Within DFT (r2SCAN), VGeSb (I4mm) is found to have a lowest zone-center optical phonon frequency (negative if imaginary) of 141.5 1/cm.
CuMn2InSe4 (I-42m) (at 300 kelvin) was studied in r2SCAN+rVV10, where its lattice contribution to the thermal conductivity equals 5.3 W/mK, its κL (isotopically pure) equals 5.3 W/mK, its κL at 100 nm grain size equals 2.7 W/mK, its phonon thermal diffusivity equals 3.2 mm²/s, its constant-volume heat capacity equals 1.62 MJ/(m³ K) and its anharmonic linewidth/frequency (heat-capacity-weighted, %) equals 2.1.
SrCu2GeSi (I4mm) was studied in DFT (r2SCAN), where its interband contribution to ε2 at 0.5 eV equals 23, its interband contribution to ε2 at 0.75 eV equals 16, its interband contribution to ε2 at 1 eV equals 11, its interband contribution to ε2 at 1.25 eV equals 8.8, its interband contribution to ε2 at 1.5 eV equals 7.6 and its interband contribution to ε2 at 2 eV equals 7.6.
Within r2SCAN + SOC, IrSbS4 (C2/m) (remark: The undoped crystal's own electrons and holes change the coefficient by 10 μV/K or more up to 10¹⁸ per cm³ at 900 K, and the second set's often at heavier doping and lower temperature too. Those values hang on the gap, and on giving electrons and holes the same relaxation time. r2SCAN usually makes a gap too narrow. HSE06 gives these bands a gap of 1.78 eV) is found to have an intrinsic electrical conductivity divided by the relaxation time at 600 K of 0.00012 ×10¹⁸ per Ω m s and an intrinsic electrical conductivity divided by the relaxation time at 900 K of 0.011 ×10¹⁸ per Ω m s.
Within DFT (r2SCAN), Pd2PtCu3 (Cmmm) is found to have a partial DOS of Pd 4d states at EF per eV and Pd atom of 0.54, a partial DOS of Pt 5d states at EF per eV and Pt atom of 0.67 and a partial DOS of Cu 3d states at EF per eV and Cu atom of 0.29.
Within optB86b-vdW, ZrSnSe2Te2 (C2/m) is found to have a N(E) within ~0.4 eV of EF of 0.232 states/eV per atom.
Within hybrid DFT (HSE06), a substitutional Zr impurity at the Sc site in CuScSb2S5 (Cmc21) is found to have a charge-state transition level (+/0) referenced to the VBM of 1.56 eV and a charge-state transition level (+/0) under the CBM of 0.01 eV.
Within r2SCAN with HSE06 band edges, a F-site vacancy in Cd(HF)(AsF6)2 (P21/c) (4e site at (0.35, 0.72, 0.16), most favorable growth conditions for the defect) (remark: From another starting structure this defect rearranged the whole cell, so a lower form exists, its energies are upper limits, and its levels may be wrong) is found to have an energy of formation for net charge +1 with the electron chemical potential at the VBM of -2.94 eV, an energy of formation for net charge 0 with the electron chemical potential at the VBM of 1.43 eV and an energy of formation for net charge -1 with the electron chemical potential at the VBM of 6.25 eV.
The N self-interstitial in Li8N2Te (I41md) was studied in r2SCAN with HSE06 band edges, where its charge-state transition level (-/2-) referenced to the VBM equals 2.90 eV, its charge-state transition level (-/2-) under the CBM equals 0.49 eV, its charge-state transition level (2-/3-) referenced to the VBM equals 3.16 eV and its charge-state transition level (2-/3-) under the CBM equals 0.23 eV.
La2Ni3PtSi4 (P-4m2) was studied in DFT (r2SCAN), where its cell volume per atom equals 16.6 Å^3/atom.
MnPO3F·2H2O (P-1) was studied in r2SCAN+U+rVV10, where its r.m.s. amplitude of vibration of manganese parallel to the a axis at 298 K equals 0.095 Å, its square root of the b-axis mean-square displacement of Mn at 298 K equals 0.100 Å, its r.m.s. amplitude of thermal vibration of Mn along the c-axis at T = 298 K equals 0.112 Å, its r.m.s. amplitude of vibration of hydrogen parallel to the a axis at 298 K equals 0.194 Å, its square root of the b-axis mean-square displacement of H at 298 K equals 0.172 Å and its r.m.s. amplitude of thermal vibration of H along the c-axis at T = 298 K equals 0.222 Å.
Within DFT (r2SCAN), Ti2NbRh (P4/mmm) is found to have an electronic density of states at the Fermi level N(EF) of 1.02 per eV per atom.
CdCl2-type NiCl2 (at 600 kelvin) was studied in r2SCAN+U+rVV10, where its percentage ratio of third-order to harmonic forces under classical thermal sampling equals 26, its four-phonon share of heat-carrying phonon scattering in per cent equals 13 and its percentage contribution of tunneling to thermal conductivity equals 3.
Within DFT (r2SCAN), Cu2ZnTeO6 (C2/c) is found to have a T_ord (mean field) of 167 K and a ΘCW of -134 K.
Within r2SCAN+U, AcZnPuO6 (P312) is found to have an average net Bader charge per Zn atom of 1.40 e, an average net Bader charge per Ac atom of 2.42 e, an average net Bader charge per Pu atom of 2.76 e and an average net Bader charge per O atom of -1.10 e.
Within DFT (r2SCAN), fergusonite LuNbO4 (C2/c) is found to have a ρ_calc of 7.75 g/cm3, an E_hull (compound itself excluded from the hull) of -105 meV atom⁻¹ and an E_coh per atom of 7.11 eV per atom.
Within DFT (r2SCAN), Ba3CuGa2 (C2/c) is found to have a number of 5p electrons per barium atom in filled states of 6.0, a centroid of the occupied Ba 5p PDOS (EF = 0) of -14.28 eV, a number of 3d electrons per copper atom in filled states of 9.8, a centroid of the occupied Cu 3d PDOS (EF = 0) of -2.96 eV, a number of 4s electrons per gallium atom in filled states of 1.4 and a centroid of the occupied Ga 4s PDOS (EF = 0) of -6.07 eV.
Within r2SCAN + SOC, electrons in BaSrAg2Se2F2 (P4mm) is found to have a Seebeck coefficient (1e+18 cm⁻³ doping, 600 K) of -442 μV/K, a Seebeck coefficient (1e+19 cm⁻³ doping, 600 K) of -249 μV/K and a Seebeck coefficient (1e+20 cm⁻³ doping, 600 K) of -93 μV/K.
Within r2SCAN+rVV10, NH4W(N2H5)S4 (Pnma) is found to have a ΔE_hull of 69 meV atom⁻¹, an E_coh per atom of 3.68 eV per atom, a ρ_calc of 2.85 g/cm3 and an E_form (SOC) of -0.375 eV per atom.
Pd5InAl2 (I4/mmm) was studied in DFT (r2SCAN), where its average energy of a set of vacancies equals 0.78 eV.
The (061) surface of Sc2Cu3Al5 (Cmc21) was studied in DFT (r2SCAN), where its surface formation energy equals 1.63 J/m².
NiPt3Cu8 (P-3m1) was studied in DFT (r2SCAN), where its lowest zone-center optical phonon frequency (negative if imaginary) equals 83.26 1/cm.
Within r2SCAN+rVV10, Cs4K2BiAs (P-6m2) is found to have a ΔE_hull of 17 meV atom⁻¹, an E_coh per atom of 1.82 eV per atom, a ρ_calc of 3.92 g/cm3 and an E_form (SOC) of -0.494 eV per atom.
Within PBEsol+DMFT, the (10-10) surface of Fe7Co2 (P-3m1) (3.4 Å film) is found to have a max. long-lived d moment (PM state) of 2.666 μB and a maximum short-time (τ = 0) d-shell moment of 2.842 μB.
Within r2SCAN with HSE06 band edges, a substitutional N impurity at the O site in K6Si2O7 (P21/c) (2a position with (x, y, z) = (0, 0, 0)) is found to have a luminescence band width at 300 K for capture of an electron by the defect with charge 0 of 0.75 eV.
Sr4RhAg3 (Pmm2) was studied in DFT (r2SCAN), where its colour parameter L* equals 79, its CIE 1976 a* coordinate equals -1, its CIE 1976 b* coordinate equals 4 and its C*ab equals 4.
Within HISS, La2GaSi2 (P4/mbm) is found to have a lowest zone-center optical phonon frequency (negative if imaginary) of 61.68 1/cm.
Within DFT (r2SCAN), Y2Mg2Ni15 (R-3m) is found to have an EFG Vzz (Y) of 6.14 ×10²¹ V/m², an EFG asymmetry parameter η at the Y site of 0.00, an EFG Vzz (Mg) of 2.08 ×10²¹ V/m², an EFG asymmetry parameter η at the Mg site of 0.00, an absolute value of eQV_zz/h at the magnesium nucleus of 10.0 MHz and a highest NQR transition frequency for Mg of 3.00 MHz.
Within r2SCAN+rVV10, C15H17N3O (P-1) is found to have an enthalpy of formation of -0.11 eV per atom.
EuMg2Sb2 (P-3m1) was studied in r2SCAN+rVV10, where its r.m.s. amplitude of thermal vibration of Eu along the c-axis at T = 298 K equals 0.101 Å, its rms displacement of Eu perpendicular to c at 298 K equals 0.104 Å, its r.m.s. amplitude of thermal vibration of Mg along the c-axis at T = 298 K equals 0.111 Å, its rms displacement of Mg perpendicular to c at 298 K equals 0.108 Å, its r.m.s. amplitude of thermal vibration of Sb along the c-axis at T = 298 K equals 0.096 Å and its rms displacement of Sb perpendicular to c at 298 K equals 0.095 Å.
Electron carriers in Bi2AsS2 (C2/m) was studied in r2SCAN + SOC (remark: The undoped crystal's own electrons and holes change the coefficient by 10 μV/K or more up to 10¹⁹ per cm³ at 300 K, up to 10²⁰ at 600 K and up to 10²⁰ at 900 K, and the second set's often at heavier doping and lower temperature too. Those values hang on the gap, and on giving electrons and holes the same relaxation time. r2SCAN usually makes a gap too narrow. HSE06 gives these bands a gap of 0.12 eV), where its maximum S²σ/τ at 900 K for abs(S) ≥ 100 μV/K equals 30 ×10¹⁰ W/(m K² s).
Pd6Ag3Ge (P21/m) was studied in DFT (r2SCAN), where its maximum ρλ over the transport axes equals 17.7 ×10⁻¹⁶ Ω m².